First-principles data

DFT-r2SCAN run on orthorhombic barium indium oxide, temperature: 300 K finished: phonon thermal conductivity along the a axis = 2.7 W m-1 K-1, lattice contribution to the b-axis thermal conductivity = 2.6 W m-1 K-1, lattice thermal conductivity along the c axis = 2.9 W m-1 K-1
DFT-r2SCAN run on Gd6MoO12 [#148], temperature: 600 K finished: lattice thermal conductivity = 1.9 W m-1 K-1, k_L (no isotope scattering) = 1.9 W m-1 K-1, lattice thermal conductivity κ_L for 100 nm grains = 1.6 W m-1 K-1, thermal diffusivity of the lattice = 0.70 mm²/s, constant-volume heat capacity = 2.78 MJ/(m³ K), anharmonic phonon linewidth as a percentage of phonon frequency (weighted by heat capacity) = 6.9
DFT-r2SCAN run on MgSn2O3 [#62], temperature: 300 K finished: lattice thermal conductivity = 4.0 W m-1 K-1, k_L (no isotope scattering) = 4.1 W m-1 K-1, lattice thermal conductivity κ_L for 100 nm grains = 2.8 W m-1 K-1, thermal diffusivity of the lattice = 1.8 mm²/s, constant-volume heat capacity = 2.18 MJ/(m³ K), anharmonic phonon linewidth as a percentage of phonon frequency (weighted by heat capacity) = 3.0
DFT-r2SCAN run on stannite-type Cu2FeGeSe4, temperature: 300 K finished: phonon thermal conductivity along the a axis = 7.1 W m-1 K-1, lattice contribution to the b-axis thermal conductivity = 7.1 W m-1 K-1, lattice thermal conductivity along the c axis = 6.3 W m-1 K-1
r2SCAN+U run on NiRhTeO6 [#102], temperature: 600 K finished: lattice thermal conductivity = 13 W m-1 K-1, k_L (no isotope scattering) = 13 W m-1 K-1, lattice thermal conductivity κ_L for 100 nm grains = 8.6 W m-1 K-1, thermal diffusivity of the lattice = 3.5 mm²/s, constant-volume heat capacity = 3.55 MJ/(m³ K), anharmonic phonon linewidth as a percentage of phonon frequency (weighted by heat capacity) = 1.9
r2SCAN+U run on TiV2O6 [#8], temperature: 600 K finished: lattice thermal conductivity = 4.5 W m-1 K-1, k_L (no isotope scattering) = 4.5 W m-1 K-1, lattice thermal conductivity κ_L for 100 nm grains = 3.4 W m-1 K-1, thermal diffusivity of the lattice = 1.3 mm²/s, constant-volume heat capacity = 3.46 MJ/(m³ K), anharmonic phonon linewidth as a percentage of phonon frequency (weighted by heat capacity) = 5.4
DFT-r2SCAN run on CuIrF6 [#2], temperature: 300 K finished: phonon thermal conductivity along the a axis = 5.9 W m-1 K-1, lattice contribution to the b-axis thermal conductivity = 3.1 W m-1 K-1, lattice thermal conductivity along the c axis = 7.3 W m-1 K-1
r2SCAN+rVV10 run on beryllium telluride (BeTe) [#166], temperature: 600 K finished: phonon thermal conductivity along the a axis = 13 W m-1 K-1, lattice contribution to the b-axis thermal conductivity = 13 W m-1 K-1, lattice thermal conductivity along the c axis = 1.0 W m-1 K-1
DFT-r2SCAN run on monoclinic iron monogermanide, temperature: 600 K (remark: metallic, and in good metals electrons carry most of the heat; the lattice part leaves out scattering by electrons, so may be too high) finished: phonon thermal conductivity along the a axis = 1.6 W m-1 K-1, lattice contribution to the b-axis thermal conductivity = 2.7 W m-1 K-1, lattice thermal conductivity along the c axis = 3.0 W m-1 K-1
DFT-r2SCAN run on RbSnIO6 [P6322], at 300 K finished: phonon thermal conductivity along the a axis = 6.5 W m-1 K-1, lattice contribution to the b-axis thermal conductivity = 6.5 W m-1 K-1, lattice thermal conductivity along the c axis = 1.2 W m-1 K-1
DFT-r2SCAN run on D019 Fe3Ge, temperature: 600 K (remark: metallic, and in good metals electrons carry most of the heat; by PBEsol, their part is 39 W/(m K) at 300 K; the lattice part leaves out scattering by electrons, so may be too high) finished: lattice thermal conductivity = 2.4 W m-1 K-1, k_L (no isotope scattering) = 2.4 W m-1 K-1, lattice thermal conductivity κ_L for 100 nm grains = 2.3 W m-1 K-1, thermal diffusivity of the lattice = 0.73 mm²/s, constant-volume heat capacity = 3.32 MJ/(m³ K), anharmonic phonon linewidth as a percentage of phonon frequency (weighted by heat capacity) = 4.3
r2SCAN+rVV10 run on CuAu-ordered copper aluminum selenide [#115], temperature: 300 K finished: lattice thermal conductivity = 2.0 W m-1 K-1, k_L (no isotope scattering) = 2.0 W m-1 K-1, lattice thermal conductivity κ_L for 100 nm grains = 1.6 W m-1 K-1, thermal diffusivity of the lattice = 1.1 mm²/s, constant-volume heat capacity = 1.81 MJ/(m³ K), anharmonic phonon linewidth as a percentage of phonon frequency (weighted by heat capacity) = 4.7
DFT-r2SCAN run on WAl5 [P6322], at 600 K (remark: metallic, and in good metals electrons carry most of the heat; by r2SCAN, their part is 68 W/(m K) at 300 K; the lattice part leaves out scattering by electrons, so may be too high) finished: lattice thermal conductivity = 4.9 W m-1 K-1, k_L (no isotope scattering) = 4.9 W m-1 K-1, lattice thermal conductivity κ_L for 100 nm grains = 3.8 W m-1 K-1, thermal diffusivity of the lattice = 1.8 mm²/s, constant-volume heat capacity = 2.65 MJ/(m³ K), anharmonic phonon linewidth as a percentage of phonon frequency (weighted by heat capacity) = 2.0
r2SCAN+U run on FeCO3 [C2/c], at 600 K finished: lattice thermal conductivity = 3.8 W m-1 K-1, k_L (no isotope scattering) = 3.8 W m-1 K-1, lattice thermal conductivity κ_L for 100 nm grains = 3.4 W m-1 K-1, thermal diffusivity of the lattice = 1.1 mm²/s, constant-volume heat capacity = 3.50 MJ/(m³ K), anharmonic phonon linewidth as a percentage of phonon frequency (weighted by heat capacity) = 3.4
r2SCAN+rVV10 run on La4SbTe2Se [#10], temperature: 300 K (remark: metallic, and in good metals electrons carry most of the heat; the lattice part leaves out scattering by electrons, so may be too high) finished: lattice thermal conductivity = 15 W m-1 K-1, k_L (no isotope scattering) = 16 W m-1 K-1, lattice thermal conductivity κ_L for 100 nm grains = 9.2 W m-1 K-1, thermal diffusivity of the lattice = 12 mm²/s, constant-volume heat capacity = 1.24 MJ/(m³ K), anharmonic phonon linewidth as a percentage of phonon frequency (weighted by heat capacity) = 0.63
DFT-r2SCAN run on lanthanum indium oxide (LaInO3) [#185], temperature: 600 K finished: phonon thermal conductivity along the a axis = 5.5 W m-1 K-1, lattice contribution to the b-axis thermal conductivity = 5.5 W m-1 K-1, lattice thermal conductivity along the c axis = 5.9 W m-1 K-1
DFT-r2SCAN run on CoSb2-type rhodium diphosphide, temperature: 300 K finished: phonon thermal conductivity along the a axis = 41 W m-1 K-1, lattice contribution to the b-axis thermal conductivity = 46 W m-1 K-1, lattice thermal conductivity along the c axis = 45 W m-1 K-1
DFT-r2SCAN run on Ba4Ir3NbO12 [#166], temperature: 600 K finished: phonon thermal conductivity along the a axis = 2.1 W m-1 K-1, lattice contribution to the b-axis thermal conductivity = 2.1 W m-1 K-1, lattice thermal conductivity along the c axis = 2.9 W m-1 K-1
r2SCAN+U run on TiTa2O6 [#136], temperature: 300 K finished: lattice thermal conductivity = 7.5 W m-1 K-1, k_L (no isotope scattering) = 7.5 W m-1 K-1, lattice thermal conductivity κ_L for 100 nm grains = 5.3 W m-1 K-1, thermal diffusivity of the lattice = 2.7 mm²/s, constant-volume heat capacity = 2.72 MJ/(m³ K), anharmonic phonon linewidth as a percentage of phonon frequency (weighted by heat capacity) = 2.2
r2SCAN+rVV10 run on BaTeF [#12], temperature: 300 K finished: phonon thermal conductivity along the a axis = 2.0 W m-1 K-1, lattice contribution to the b-axis thermal conductivity = 2.3 W m-1 K-1, lattice thermal conductivity along the c axis = 1.2 W m-1 K-1
r2SCAN+rVV10 run on Zn2TeSe [#115], temperature: 300 K finished: phonon thermal conductivity along the a axis = 13 W m-1 K-1, lattice contribution to the b-axis thermal conductivity = 13 W m-1 K-1, lattice thermal conductivity along the c axis = 12 W m-1 K-1
r2SCAN+U run on weberite-type Ba2U2O7, temperature: 300 K finished: lattice thermal conductivity = 1.6 W m-1 K-1, k_L (no isotope scattering) = 1.6 W m-1 K-1, lattice thermal conductivity κ_L for 100 nm grains = 1.5 W m-1 K-1, thermal diffusivity of the lattice = 0.81 mm²/s, constant-volume heat capacity = 2.03 MJ/(m³ K), anharmonic phonon linewidth as a percentage of phonon frequency (weighted by heat capacity) = 5.0
r2SCAN+rVV10 run on CrZr3S8 [#166], temperature: 300 K (remark: metallic, and in good metals electrons carry most of the heat; the lattice part leaves out scattering by electrons, so may be too high) finished: lattice thermal conductivity = 5.1 W m-1 K-1, k_L (no isotope scattering) = 5.1 W m-1 K-1, lattice thermal conductivity κ_L for 100 nm grains = 3.0 W m-1 K-1, thermal diffusivity of the lattice = 3.0 mm²/s, constant-volume heat capacity = 1.71 MJ/(m³ K), anharmonic phonon linewidth as a percentage of phonon frequency (weighted by heat capacity) = 2.9
r2SCAN+rVV10 run on MgCd4S5 [#82], temperature: 300 K finished: phonon thermal conductivity along the a axis = 7.2 W m-1 K-1, lattice contribution to the b-axis thermal conductivity = 7.2 W m-1 K-1, lattice thermal conductivity along the c axis = 5.8 W m-1 K-1